Computed values

HfO2 (space group Pbca) | r2SCAN meta-GGA | rms displacement at 298 K (Hf, a): 0.051 Å | rms displacement at 298 K (Hf, b): 0.052 Å | rms displacement at 298 K (Hf, c): 0.052 Å | rms displacement at 298 K (O, a): 0.072 Å | rms displacement at 298 K (O, b): 0.071 Å | rms displacement at 298 K (O, c): 0.066 Å